Computed values

[vdW-DF2] monoclinic Al₄InN₂P₃ [Cm]: unit-cell volume = 367.9 Å³, number of formula units Z = 2